Computed values

orthorhombic NiNbSi (Pnma) / DFT (r2SCAN) / volume of the conventional unit cell 160.7 Å³ / number of atoms in the cell 12
(C4H8O2)(Br2) (C2/m) / DFT (r2SCAN) / volume of the conventional unit cell 369.3 Å³ / number of formula units Z 2
hexagonal NiWSiP (P63mc) / DFT-PBE / volume of the conventional unit cell (8 atoms) 110.3 Å³ / volume per atom 13.79 Å³
orthorhombic Cd2SrO3 (Immm) / r2SCAN+D4 / volume of the conventional unit cell 177.5 Å³ / number of formula units Z 2 / volume per atom 14.79 Å³
cubic vanadium monoxide (F-43m) / N12 (remark: not the ground state; doubtful) / volume of the conventional unit cell (8 atoms) 90.31 Å³
tetragonal TlLiS (P4/nmm) / DFT (r2SCAN) / volume of the conventional unit cell 133.1 Å³ / number of atoms in the cell 6
tetragonal FeSrCO2 (P4/mmm) / DFT-PBE / volume of the conventional unit cell (5 atoms) 59.77 Å³
simple cubic tin / SevenNet-l3i5 (machine-learned potential) / volume of the conventional unit cell 29.53 Å³ / number of atoms in the cell 1